DFT results

- Ta4NbV3W4Mo4 [Amm2]: r2SCAN meta-GGA mean distance from V to its 8 nearest neighbours 2.721 Å